Within DFT (r2SCAN), As₂O₆TiZn (#6) is found to have a number of 3d electrons per zinc atom in filled states of 9.9, a Zn 3d-band center vs. VBM (occupied states) of -4.37 eV, a number of 3d electrons per titanium atom in filled states of 2.0, a Ti 3d-band center vs. VBM (occupied states) of -3.45 eV, a number of 4s electrons per arsenic atom in filled states of 1.4 and an As 4s-band center vs. VBM (occupied states) of -6.52 eV. ordered Rb₀.₅Li₀.₅LaO₂ (#63) was studied in DFT (r2SCAN), where its number of 2p electrons per oxygen atom in filled states equals 4.9 and its O 2p-band center vs. VBM (occupied states) equals -1.05 eV. Within DFT (r2SCAN), GaGeLaSn (#47) is found to have a number of 4s electrons per germanium atom in filled states of 1.5, a centre of gravity of the occupied Ge 4s states with respect to the Fermi energy of -7.95 eV, a number of 4p electrons per germanium atom in filled states of 2.5 and a centre of gravity of the occupied Ge 4p states with respect to the Fermi energy of -2.46 eV. Within r²SCAN+rVV10, As₂BaSn (#122) is found to have a number of 5p electrons per barium atom in filled states of 6.0, a Ba 5p-band center vs. VBM (occupied states) of -14.16 eV, a number of 5s electrons per tin atom in filled states of 1.3, a Sn 5s-band center vs. VBM (occupied states) of -8.64 eV, a number of 5p electrons per tin atom in filled states of 2.3 and a number of 4s electrons per arsenic atom in filled states of 1.7.